Crystal, Space group, Method, Result
Hf4Mo, I4/m, HSE06, average volume per atom 21.3 A^3/atom
Cs1 Se3, No. 2, PBEsol, formation energy -0.53 eV atom⁻¹
ZnPtTaO6, P42nm, r2SCAN, size of the Ta NMR quadrupolar coupling CQ 831 MHz; highest nuclear quadrupole resonance frequency of tantalum 175 MHz
Ca1 Ge1 I6 Rb2, No. 225, HSE06, computed smallest valence-to-conduction band separation at the same k-point 3.38 eV; computed energy gap including spin-orbit interaction 3.19 eV; computed direct band gap with SOC 3.19 eV
Cu1 Mo5, No. 123, r2SCAN, phonon-limited in-plane resistivity ρab at 300 K 45.49 μΩ-cm; c-axis resistivity due to electron-phonon scattering at 300 K 32.60 μΩ-cm; λe-ph 1.119; average distance an electron travels between collisions at 300 K 3.277 nm
As1 N1 Sr2 Zn1, No. 11, r²SCAN shifted to the HSE06 gap, "refractive index (589 nm, 5° from c) 2.87; refractive index at 589 nm nearly normal to the bc plane 3.25; b-axis refractive index at 589 nm 3.56"
Ba1 S7 Tl4, No. 31, r2SCAN, ρ_calc 5.83 g/cm^3; E_hull (compound itself excluded from the hull) 80 meV atom⁻¹; cohesive energy per atom 3.16 eV atom⁻¹
KVPS5, C2/m, r²SCAN+rVV10, μ0M 0.062 T